Simulation summary

[r2SCAN meta-GGA] LaMoGa (Pmma): unit cell volume (48 atoms) = 1150 Å³